First-principles data

When AgNNa₂ [P4/mmm] is calculated with PET-OMat-S (machine-learned potential), the unit cell volume (Z = 1) is 96.20 Å³.